formula, symmetry, theory, average Ti Bader charge [e], average Pt Bader charge [e], average P Bader charge [e]
hexagonal P2 Pt1 Ti2, #194, r²SCAN, 1.52, -1.07, -0.98